Calculated properties

crystal & symmetry & system & theory & remark & result \\
\hline
hexagonal Mn5Co & P-62m & - & PBEsol & - & formation energy -0.06 eV per atom \\
AgMn2InTe4 & I-42m & - & r²SCAN+rVV10 & - & electrons per atom (filled shells, Ag 4d) 9.9; band centre from the valence band top (filled shells, Ag 4d) -3.43 eV; electrons per atom (filled shells, Mn 3d) 5.4; band centre from the valence band top (filled shells, Mn 3d) -2.85 eV; electrons per atom (filled shells, In 5s) 1.1; band centre from the valence band top (filled shells, In 5s) -5.97 eV \\
monoclinic LaGdCuTiO6 & P21/m & - & r²SCAN+U & - & bulk modulus 161 GPa \\
orthorhombic Ba3GeS5 & Pnma & - & r2SCAN & - & formation energy -1.88 eV per atom \\
RhSi & Pnma & - & r²SCAN+SOC & The undoped crystal's own electrons and holes change the coefficient by 10 μV/K or more up to 10²¹ per cm³ at 300 K, up to 10²¹ at 600 K and up to 10²¹ at 900 K, and the second set's often at heavier doping and lower temperature too. Those values, of which some even have their sign reversed, hang on the overlap, and on giving electrons and holes the same relaxation time. HSE06 gives these bands no gap & undoped conductivity over relaxation time (300 K) 120 ×10¹⁸ per Ω m s; undoped conductivity over relaxation time (600 K) 120 ×10¹⁸ per Ω m s; undoped conductivity over relaxation time (900 K) 120 ×10¹⁸ per Ω m s \\
Si0.25Ge0.75/Si0.53125Ge0.46875 on Si0.25Ge0.75(110) & - & - & HSE06+SOC & - & electron barrier from the first layer into the second -0.176 eV; hole barrier from the first layer into the second 0.188 eV; computed first layer's gap 0.943 eV; computed second layer's gap 0.955 eV \\
HfH2TeO6 & P1 & - & r²SCAN+D4 & - & density 5.75 g/cm³; energy above competing phases 32 meV/atom \\
monoclinic KNa2N9 & C2/m & - & PBEsol & - & hole mass (harmonic mean over directions) 2.314 m_e; shear modulus (Hill average) 5.90 GPa; Young's modulus (Hill average) 16.28 GPa; highest zone-centre vibration of the computed cell 2161 cm⁻¹; energy of mixing from KN3 and NaN3 in the R-3m structure 4.088 meV/atom; Poisson's ratio (Hill average) 0.379 \\
monoclinic PdAgAu4 & C2/m & - & r2SCAN & - & field gradient Vzz (Ag) -1.46 ×10²¹ V/m²; field gradient's asymmetry (Ag) 0.34 \\
Sn2SeS3 & Cm & electrons & r²SCAN+SOC & - & highest power factor over relaxation time (300 K) 16 ×10¹⁰ W/(m K² s); highest power factor over relaxation time (600 K) 42 ×10¹⁰ W/(m K² s); highest power factor over relaxation time (900 K) 70 ×10¹⁰ W/(m K² s) \\
orthorhombic CsPbBr3 & - & - & r²SCAN+rVV10 & - & vibrational free energy (50 K) 11 meV/atom; vibrational free energy (100 K) 0.0 meV/atom; vibrational free energy (200 K) -38 meV/atom; vibrational free energy (298 K) -88 meV/atom; vibrational free energy (600 K) -286 meV/atom; vibrational free energy (1000 K) -609 meV/atom \\
cubic Ir (110)/cubic FeCo (110) interface & - & - & r²SCAN+rVV10 & - & work of separation 5.49 J/m²; shortest distance across 2.47 Å; contact potential -0.140 eV \\
orthorhombic Sc6AgGa5 & Cmmm & - & r2SCAN & - & reflectance (450 nm) 52 %; reflectance (550 nm) 55 %; reflectance (633 nm) 57 %; reflectance (650 nm) 57 % \\
orthorhombic Sr3Sn2Si2 & Immm & - & r2SCAN & - & states at the Fermi level per eV per atom of its element (Sr 4d) 0.54; states at the Fermi level per eV per atom of its element (Sn 5s) 0.051; states at the Fermi level per eV per atom of its element (Sn 5p) 0.27; states at the Fermi level per eV per atom of its element (Si 3p) 0.44 \\
rhombohedral La3P2 & R-3m & (11-20) surface, 6.2 Å thin film & PET-OMAD-S (machine-learned potential) & - & surface energy 0.81 J/m² \\
trigonal KZnCoH6 & P312 & at p = 10 GPa & HSE06 & - & computed band gap 2.40 eV \\
C54 TiGe2 & - & - & r2SCAN & - & electron-phonon coupling constant λ 0.294; electrons' mean free path at 300 K 11.48 nm \\
cubic Zr2CrAu & Fm-3m & - & HSE06 & doubtful: a missing or small moment may come from starting with too little spin, or none & lowest optical phonon at the zone centre (negative if imaginary) 137.6 cm⁻¹ \\
orthorhombic Y4Pd3Sn & Pmm2 & - & r2SCAN & - & states at the Fermi level per eV per atom of its element (Y 4d) 0.96; states at the Fermi level per eV per atom of its element (Pd 4d) 0.11; states at the Fermi level per eV per atom of its element (Sn 5s) 0.030; states at the Fermi level per eV per atom of its element (Sn 5p) 0.56 \\
BaCaAgBi & F-43m & - & r2SCAN & - & lattice constant a 8.056 Å; density 6.278 g/cm³; mean distance to the nearest neighbour 3.489 Å \\
crystalline VW on amorphous Al2O3 & - & - & r2SCAN & a learned potential made the glass & work function of the parted electrode 4.826 eV; unrelaxed work of separation 2.902 J/m² \\
hexagonal BaIn2P2 & P63/mmc & - & r²SCAN+rVV10 & - & energy above hull 6 meV/atom; cohesive energy 3.69 eV/atom; density 5.14 g/cm³ \\
diamond (C) & - & sulfur–vacancy pair & r2SCAN & - & binding energy (positive if they attract) (S_C(+1) + v_C(-1) → S_C–v_C(0)) 9.15 eV; binding energy (positive if they attract) (S_C(0) + v_C(-1) → S_C–v_C(-1)) 9.40 eV; binding energy (positive if they attract) (S_C(0) + v_C(-2) → S_C–v_C(-2)) 9.61 eV \\
hexagonal Be (0001)/hexagonal Re (0001) interface & - & - & r²SCAN+rVV10 & - & work of separation 4.83 J/m²; shortest distance across 2.15 Å; contact potential 0.32 eV \\